| formula | space group | functional | remark | result |
|---|---|---|---|---|
| C6H14AuN4O12 | No. 2 | DFT (r2SCAN) | doubtful: it includes the strain energy of another functional's geometry | formation energy per atom -0.78 eV per atom |
| MgSc2S4 (100) on a CaGeN2 (001) substrate | - | r2SCAN+rVV10 with HSE06 band edges | - | VBM of the film relative to the substrate 0.248 eV; CBM of the film relative to the substrate -1.15 eV |
| NiMnTe | No. 216 | DFT (r2SCAN) | - | nearest-neighbour bond length d(Ni–Mn) 2.59 angstrom; nearest-neighbour bond length d(Ni–Te) 2.59 angstrom |
| TiNbB4 | I-4m2 | DFT (r2SCAN) | - | formation energy per atom -0.93 eV per atom |
| C13H10CuN2O4 | P21 | hybrid DFT (HSE06) | - | computed energy gap 3.76 eV |
| CaRh6GeAs3 | No. 187 | DFT (r2SCAN) | - | absorption cross section per unit volume of a small sphere in water from 400 to 700 nm 13 μm²/μm³; absorption cross section per unit volume of a small sphere in water from 700 to 1350 nm 4.7 μm²/μm³ |
| Zn3Mn3GeReN8 | R3m | DFT (r2SCAN) | - | crystal density 6.37 g/cm3; E_compound − E_competing phases 70 meV/atom; E_coh per atom 4.28 eV per atom; N(E_F) 0.12 per eV per atom |
| Sr3CaPu2N6 | C2/m | DFT (r2SCAN) | - | magnetization 0.36 T |